Within r2SCAN+rVV10, cubic lithium bromide (100) deposited on orthorhombic scandium(III) sulfide (001) is found to have a work of separation of 0.513 J/m², a shortest distance across of 2.41 Å and an interface dipole of -0.294 eV.